DFT results

V3Zn2 in I4/mmm; DFT-PBEsol; unit cell volume (10 atoms): 130.3 Å³
KTl2CrF6 in Fm-3m; r²SCAN+U; unit cell volume: 682.0 Å³; number of formula units Z: 4
alpha-YSF in P4/nmm; r²SCAN+D3(BJ)-ATM+SOC; unit cell volume: 96.41 Å³; number of formula units Z: 2; volume per atom: 16.07 Å³
Bi2STeF2 in P3m1; rVV10; unit cell volume (6 atoms): 148.7 Å³; volume per atom: 24.78 Å³
ZrFe4Pd in F-43m; EAM (force field); unit cell volume: 316.4 Å³; number of atoms in the cell: 24; volume per atom: 13.18 Å³
Ir2Pd2GeSi in P3m1; DFT-PBE; unit cell volume: 91.13 Å³; number of atoms in the cell: 6; volume per atom: 15.19 Å³
Si5C in I-4m2; GFN1-xTB (tight binding); unit cell volume: 214.3 Å³; number of formula units Z: 2
HfFeIrIn in F-43m; DFT-r2SCAN; unit cell volume (16 atoms): 255.2 Å³